{"compound": "ScNbS4", "space_group": "P2/c", "method": "r²SCAN+D3(BJ)-ATM", "cell volume V (Z = 2) [Å³]": 252.0, "volume per atom [Å³]": 21.00}
{"compound": "LiMnBO3", "space_group": "P-6", "method": "PBE+U", "volume of the conventional unit cell [Å³]": 188.1, "number of formula units Z": 3}
{"compound": "hexagonal WP", "space_group": "P-6m2", "method": "r2SCAN meta-GGA", "volume of the conventional unit cell (Z = 1) [Å³]": 28.95}
{"compound": "KLiS", "space_group": "P63/mmc", "method": "MACE-MPA-0 (machine-learned potential)", "conventional cell volume [Å³]": 140.2, "number of atoms in the cell": 6, "volume per atom [Å³]": 23.37}